Calculated properties

orthorhombic Ag2BiCl4S2Sb (No. 38) was studied in PET-MAD-S 1.6+D3(BJ) (machine-learned potential), where its unit cell volume (20 atoms) equals 471.4 Å³ and its volume per atom equals 23.57 Å³.